First-principles data

1. La4ScIn5 (P4/mmm): r²SCAN E above hull 26 meV/atom, cohesive energy 3.79 eV per atom, Fermi-level density of states 0.50 per eV per atom, bare Sommerfeld coefficient 11.7 mJ/(mol K²), mass per unit volume 6.69 g cm⁻³
2. BaMg4Cu (Pmma): r²SCAN E above hull 34 meV/atom, cohesive energy 2.19 eV per atom, Fermi-level density of states 0.65 per eV per atom, bare Sommerfeld coefficient 9.18 mJ/(mol K²), mass per unit volume 3.13 g cm⁻³
3. Sn3MgSc2 (C2/c, #15): r²SCAN E above hull 58 meV/atom, cohesive energy 3.73 eV per atom, Fermi-level density of states 0.44 per eV per atom, bare Sommerfeld coefficient 6.18 mJ/(mol K²), mass per unit volume 5.68 g cm⁻³, ΔE_f with SOC -0.473 eV per atom
4. Ta2PtTe6 (C2/m): r2SCAN+rVV10 E above hull 47 meV/atom, cohesive energy 4.58 eV per atom, Fermi-level density of states 0.23 per eV per atom, bare Sommerfeld coefficient 4.77 mJ/(mol K²), mass per unit volume 8.88 g cm⁻³, ΔE_f with SOC -0.364 eV per atom